LiLa2IrO6 in P21/c, (011) surface, ending in half a plane of Li over O by r²SCAN -> avg. surface energy γ_s 0.97 J/m2, height of occupied surface states above the valence-band maximum (VBM) 0.19 eV, azimuthally averaged mean surface stress (tensile > 0) -0.3 N/m
orthorhombic NbCoRuPt in Pmmm, No. 47, (100) facet, CoRu termination above NbPt and, on the other side, NbPt termination above CoRu by r²SCAN -> avg. surface energy γ_s 2.76 J/m2, azimuthally averaged mean surface stress (tensile > 0) 2.8 N/m
triclinic Y6CrGe2S14 in P1, No. 1, (010) facet, S termination above S and Y by r²SCAN -> avg. surface energy γ_s 0.65 J/m2, azimuthally averaged mean surface stress (tensile > 0) 2.0 N/m
monoclinic CsVO2(SeO3) in P21, No. 4, (100) facet, O termination above O and Se and, on the other side, O termination above O by r²SCAN -> avg. surface energy γ_s 0.24 J/m2, height of occupied surface states above the valence-band maximum (VBM) 0.32 eV, azimuthally averaged mean surface stress (tensile > 0) 0.2 N/m
rhombohedral Sc2AsS in R-3m, No. 166, (10-11) facet, Sc termination above As and, on the other side, S termination above Sc by r²SCAN -> avg. surface energy γ_s 1.22 J/m2, azimuthally averaged mean surface stress (tensile > 0) 0.6 N/m
zinc-blende SnGe, (100) facet, Ge termination above Sn and, on the other side, Sn termination above Ge by r²SCAN -> avg. surface energy γ_s 0.84 J/m2, azimuthally averaged mean surface stress (tensile > 0) 0.5 N/m
monoclinic Cu2SiSe3 in Cc, No. 9, (001) facet, a half layer of Se termination above 2 Se and, on the other side, a half layer of Se termination above 2 Cu by r²SCAN -> avg. surface energy γ_s 0.54 J/m2, azimuthally averaged mean surface stress (tensile > 0) 0.0 N/m
monoclinic Ba7Ir6O19 in C2/m, No. 12, (111) facet, O termination above Ba and, on the other side, Ba termination above O by r²SCAN -> avg. surface energy γ_s 0.83 J/m2, azimuthally averaged mean surface stress (tensile > 0) 1.0 N/m
monoclinic Hg2ZnTe3 in Cc, No. 9, (010) facet, HgTe termination above HgTe and, on the other side, HgZnTe termination above Te by r2SCAN+rVV10 -> avg. surface energy γ_s 0.30 J/m2, azimuthally averaged mean surface stress (tensile > 0) 0.3 N/m
Cr3RhN in Pm-3m, (100) surface, ending in CrRh over Cr2N and, on the other side, ending in Cr2N over CrRh by r²SCAN -> avg. surface energy γ_s 1.86 J/m2, azimuthally averaged mean surface stress (tensile > 0) 1.7 N/m
cubic barium samarium niobate in Fm-3m, No. 225, (100) facet, SmNbO4 termination above O and, on the other side, O termination above 2 Ba by r²SCAN -> avg. surface energy γ_s 1.01 J/m2, height of occupied surface states above the valence-band maximum (VBM) 0.57 eV, lowest empty surface level below the bottom of the conduction band 0.19 eV, azimuthally averaged mean surface stress (tensile > 0) 1.4 N/m
NiAs-type iron monoantimonide, (0001) facet, Fe termination above Sb and, on the other side, Sb termination above Fe by r²SCAN -> avg. surface energy γ_s 1.25 J/m2, azimuthally averaged mean surface stress (tensile > 0) 0.1 N/m
LuRu3O9 in P21/m, (010) surface, ending in 2 O over O and, on the other side, ending in LuO3 over 2 O by r²SCAN -> avg. surface energy γ_s 1.32 J/m2, azimuthally averaged mean surface stress (tensile > 0) 0.1 N/m
hexagonal Sc6MnSb2 in P-62m, No. 189, (11-20) facet, Sc termination above 2 Sc and, on the other side, 2 Sc termination above MnSb2 by r²SCAN -> avg. surface energy γ_s 1.12 J/m2, azimuthally averaged mean surface stress (tensile > 0) 0.9 N/m
CsCl-type LaIn in Pm-3m, No. 221, (100) facet, La termination above In and, on the other side, In termination above La by r²SCAN -> avg. surface energy γ_s 1.11 J/m2, azimuthally averaged mean surface stress (tensile > 0) 0.8 N/m
tetragonal Ca3SnS4 in P4/mmm, No. 123, (001) facet, CaS termination above CaS and CaS and, on the other side, SnS termination above CaS by r²SCAN -> avg. surface energy γ_s 0.32 J/m2, azimuthally averaged mean surface stress (tensile > 0) 0.9 N/m
hexagonal SrPt5 in P6/mmm, No. 191, (10-11) facet, a half layer of Pt termination above Pt and Pt and, on the other side, a half layer of Pt termination above SrPt2 by r²SCAN -> avg. surface energy γ_s 1.75 J/m2, azimuthally averaged mean surface stress (tensile > 0) 1.7 N/m
Ga2SnO4 in Ama2, (100) surface, ending in SnO over O and, on the other side, ending in O over Ga by r²SCAN -> avg. surface energy γ_s 0.75 J/m2, height of occupied surface states above the valence-band maximum (VBM) 0.21 eV, lowest empty surface level below the bottom of the conduction band 0.12 eV, azimuthally averaged mean surface stress (tensile > 0) 0.0 N/m
orthorhombic TiCuGe in Pnma, No. 62, (001) facet, a half layer of Cu termination above Cu and, on the other side, a half layer of Cu termination above Ge by r²SCAN -> avg. surface energy γ_s 1.83 J/m2, azimuthally averaged mean surface stress (tensile > 0) 2.0 N/m